## AgLi2S4V (P-42m, no. 111)
r²SCAN+rVV10 results
electric field gradient (EFG) Vzz at lithium nuclei: -0.051 ×10²¹ V/m²
η of the EFG at Li: 0.54
Li quadrupolar coupling constant CQ (absolute value): 0.049 MHz
highest ν_NQR(Li): 0.026 MHz
electric field gradient (EFG) Vzz at silver nuclei: -5.97 ×10²¹ V/m²
η of the EFG at Ag: 0.00

## Ga2InRu8Ti2Zn3 (I4/mmm, no. 139)
r²SCAN results
formation enthalpy: -0.26 eV per atom

## CuGeLa3S7 (P63, no. 173), Sb_Ge
r²SCAN with HSE06 band edges results
emission linewidth at room temperature for hole capture by the 0 charge state: 0.40 eV

## Cs2MgPbS4 (I-42m, no. 121)
PBEsol+D3 results
formation enthalpy: -1.14 eV per atom

## AuNTiZr (Cmcm, no. 63)
r²SCAN results
unscreened Drude plasma energy: 3.08 eV
smallest principal Drude plasma energy ħω_p: 2.44 eV
lowest plasmon energy: 13.95 eV
−Re(ε)/Im(ε) at a wavelength of 633 nm: 0.07
solar absorptance at zero transmittance: 43 %
fraction of daylight transmitted by a 10-nm-thick film: 26 %

## GaIr2Mn4Si (P-4m2, no. 115)
r²SCAN results
bandgap calculated with spin–orbit coupling (SOC): 0.00 eV

## molybdenum ditelluride (0001) surface (P-6m2, no. 187), top layer Te, then Mo, Te, Te, Mo, Te and Te
r²SCAN+rVV10 results
energy per unit area to cleave the crystal: 15.1 meV/Å^2
directionally averaged tensile surface stress: 0.0 N/m

## CaGe2Bi2 (P21/m)
r²SCAN results
net spin moment: 0.00 μB per atom

## copper(II) oxide (P42/mmc, no. 131), same cell size and shape as PdO
DFT-LDA results
DOS within ~0.2 eV of EF: 0.587 states/eV per atom
average electron speed at the Fermi level: 2.798 10⁵ m/s

## C13H11NSSe (P-1, no. 2)
r²SCAN+rVV10 results
single-crystal elastic constant C45: 2.7 GPa
single-crystal elastic constant C46: 1.3 GPa
single-crystal elastic constant C56: 3.0 GPa

## Ru2O5 (Cmmm)
r²SCAN results
crystal density: 5.31 g/cm^3
formation energy with respect to competing phases: 107 meV atom⁻¹
atomization energy per atom: 4.75 eV per atom
density of states at the Fermi energy: 0.38 per eV per atom

## C24H40CoN2Si2 (P-1, no. 2)
r²SCAN+rVV10 results
avg. Bader charge (N): -1.19 e
avg. Bader charge (H): 0.03 e
avg. Bader charge (Co): 0.79 e
avg. Bader charge (Si): 2.94 e
avg. Bader charge (C): -0.23 e

## Li5N3Si (C2/c, no. 15)
r²SCAN results
mh* along c: 0.82 m₀
m*h,b: 3.0 m₀
mh* (⊥ bc plane): 8.2 m₀

## DyGeIr (Pnma, no. 62)
r²SCAN results
volume per atom: 18.5 Å³/atom

## B4CCl6O (R3m, no. 160), [11-20]–[0001] shear strain: +4.5%
GLLB-SC results
remark: doubtful
conduction-band effective mass: 3.52 m₀

## CdCoLa4 (F-43m, no. 216)
r²SCAN results
electric field gradient (EFG) Vzz at cobalt nuclei: 4.79 ×10²¹ V/m²
η of the EFG at Co: 0.00
Co quadrupolar coupling constant CQ (absolute value): 48.6 MHz
highest ν_NQR(Co): 10.4 MHz
electric field gradient (EFG) Vzz at cadmium nuclei: 0.05 ×10²¹ V/m²
η of the EFG at Cd: 0.00